Computed values

Calculations on Ir2Si on top of Si(100), with Sr segregated at the interface with r2SCAN with HSE06 band edges (remark: this method failed its lab check) yield a barrier height ΦBn of 0.51 eV and a barrier height ΦBp of 0.61 eV.
Calculations on YGe on Si(110) with r2SCAN with HSE06 band edges yield a barrier height ΦBn of 0.239 eV and a barrier height ΦBp of 0.880 eV.
With r2SCAN with HSE06 band edges, we obtain for Cd on top of InGaP2(110) (remark: this method failed a lab check: a barrier's change between two contacts on one III–V crystal; this method failed a lab check: a barrier's change between two nitrides or other such compounds on Si or Ge) a barrier height ΦBn of 1.01 eV and a barrier height ΦBp of 0.72 eV.
Calculations on orthorhombic Zn2PN3(100) contacted by orthorhombic NbB(111) with r2SCAN+rVV10 with HSE06 band edges (remark: this method failed a lab check: a barrier's change between two metals on one substrate) yield a barrier height ΦBn of 2.07 eV and a barrier height ΦBp of 2.14 eV.
Calculations on VNi3 on top of AlGaN2(000-1) with r2SCAN with HSE06 band edges (remark: this method failed its lab check) yield a barrier height ΦBn of 1.98 eV and a barrier height ΦBp of 2.20 eV.
Calculations on I4/mmm HfH2(101) on P-421m BaSe3(100) with r2SCAN+rVV10 with HSE06 band edges (remark: this method failed a lab check: a barrier's change between two metals on one substrate) yield a barrier height ΦBn of 1.54 eV and a barrier height ΦBp of 0.31 eV.
Calculations on 1L-ZrNCl on a TiN(100) electrode with r2SCAN+rVV10 with HSE06 band edges (remark: this method failed a lab check: a barrier's change between two contacts, against spectra) yield a barrier height ΦBn of -0.014 eV and a barrier height ΦBp of 2.895 eV.
Calculations on H as an interstitial at the interface of Pd(001) on GaAs(001) (1.56×10¹⁴ per cm²) with r2SCAN (remark: an idealized interface; this method failed its lab check on Si and Ge) yield a Schottky barrier height for electrons, φBn of 0.55 eV and a barrier height for hole injection from the contact of 0.41 eV.
Calculations on TiSi on ZnSe(110) with r2SCAN with HSE06 band edges (remark: this method failed a lab check: a barrier's change between two contacts on one III–V crystal; this method failed a lab check: a barrier's change between two nitrides or other such compounds on Si or Ge) yield a barrier height ΦBn of 0.68 eV and a barrier height ΦBp of 1.61 eV.
With r2SCAN, we obtain for (110)-oriented WSi2 contact on (001)-oriented silicon, with carbon substituted for silicon at the interface (1.12×10¹⁴ atoms/cm²) (remark: another sort of site lies lower; an idealized interface; this method failed its lab check) a Schottky barrier height for electrons, φBn of 0.57 eV and a barrier height for hole injection from the contact of 0.21 eV.
Calculations on substitutional Al on the In site at the TiN(001)/InP(001) interface (1.43×10¹⁴ atoms/cm²) with HSE06 (remark: the Fermi level reaches a band edge; an idealized interface; the same calculation in r2SCAN failed its lab check on Si and Ge) yield a Schottky barrier height for electrons, φBn of 0.03 eV and a barrier height for hole injection from the contact of 1.32 eV.
Calculations on Au3Cu on SiGe(001) with r2SCAN with HSE06 band edges (remark: this method failed its lab check) yield a barrier height ΦBn of 0.78 eV and a barrier height ΦBp of 0.25 eV.
Calculations on ZrRu2 on top of α-Ga2O3(0001) with r2SCAN with HSE06 band edges (remark: this method failed its lab check) yield a barrier height ΦBn of 0.72 eV and a barrier height ΦBp of 3.91 eV.
Calculations on monoclinic Sr2B2O5(001) contacted by tetragonal VNi3(101) with r2SCAN+rVV10 with HSE06 band edges (remark: this method failed a lab check: a barrier's change between two metals on one substrate) yield a barrier height ΦBn of 1.11 eV and a barrier height ΦBp of 5.06 eV.
With r2SCAN with HSE06 band edges, we obtain for ScB12 on Si(001) (remark: this method failed its lab check) a barrier height ΦBn of 0.17 eV and a barrier height ΦBp of 0.95 eV.
With r2SCAN+rVV10 with HSE06 band edges, we obtain for Pm-3m ScPd3(100) on I-4 Cu2ZnSnSe4(100) (remark: this method failed a lab check: a barrier's change between two metals on one substrate) a barrier height ΦBn of 0.31 eV and a barrier height ΦBp of 0.45 eV.
Calculations on MoIr on top of 4H-SiC(0001) with r2SCAN with HSE06 band edges (remark: this method failed its lab check) yield a barrier height ΦBn of 1.38 eV and a barrier height ΦBp of 1.75 eV.
Calculations on monoclinic SnNb2O6(11-1) contacted by cubic Au(111), coincidence cell 2 with r2SCAN+rVV10 with HSE06 band edges (remark: this method failed a lab check: a barrier's change between two metals on one substrate) yield a barrier height ΦBn of 1.30 eV and a barrier height ΦBp of 1.18 eV.
With r2SCAN+rVV10 with HSE06 band edges, we obtain for triclinic In4Sn3O12(100) contacted by cubic VIr3(110) (remark: this method failed a lab check: a barrier's change between two metals on one substrate) a barrier height ΦBn of -0.37 eV and a barrier height ΦBp of 3.15 eV.
With r2SCAN with HSE06 band edges, we obtain for RhSi on top of Si(111), with Ba segregated at the interface (remark: this method failed its lab check) a barrier height ΦBn of 0.68 eV and a barrier height ΦBp of 0.44 eV.
With r2SCAN+rVV10 with HSE06 band edges, we obtain for Im-3m K(110) on Pbam Bi2Al4O9(001) (remark: this method failed a lab check: a barrier's change between two metals on one substrate) a barrier height ΦBn of 1.41 eV and a barrier height ΦBp of 2.45 eV.
With r2SCAN with hybrid band edges, we obtain for a-TaYO4 on GaN (remark: a learned potential made the glass; this method failed a lab check: barrier for electrons) a conduction band offset (CBO, barrier for electrons) of 1.62 eV.
Calculations on a film of Ga(010) on KBr(110) with r2SCAN+rVV10 with HSE06 band edges yield a barrier height ΦBn of 2.44 eV.
With r2SCAN+rVV10 with HSE06 band edges, we obtain for tetragonal ZnSnP2(101) contacted by hexagonal Ru(10-10) (remark: this method failed a lab check: a barrier's change between two metals on one substrate) a barrier height ΦBn of 1.13 eV and a barrier height ΦBp of 0.59 eV.